First-principles data

cubic Mn₂₂FeC₆ in No. 225; r2SCAN; energy above the ground-state hull: 93 meV per atom; cohesive energy: 4.17 eV atom⁻¹; DOS(EF): 0.58 per eV per atom; bare Sommerfeld coefficient: 39.7 mJ/(mol K²); ρ: 7.22 g/cm3
tetragonal Ti₃NbCo₂ in No. 123; r2SCAN; energy above the ground-state hull: 29 meV per atom; cohesive energy: 5.23 eV atom⁻¹; DOS(EF): 0.68 per eV per atom; bare Sommerfeld coefficient: 9.60 mJ/(mol K²); ρ: 6.64 g/cm3
tetragonal Sc₂Bi in No. 139; r2SCAN; energy above the ground-state hull: 29 meV per atom; cohesive energy: 4.08 eV atom⁻¹; DOS(EF): 0.70 per eV per atom; bare Sommerfeld coefficient: 4.98 mJ/(mol K²); ρ: 6.66 g/cm3; formation energy with SOC: -0.598 eV atom⁻¹
orthorhombic V₂Ni₃Pd in No. 25; r2SCAN; energy above the ground-state hull: 37 meV per atom; cohesive energy: 4.78 eV atom⁻¹; DOS(EF): 0.82 per eV per atom; bare Sommerfeld coefficient: 11.64 mJ/(mol K²); ρ: 8.92 g/cm3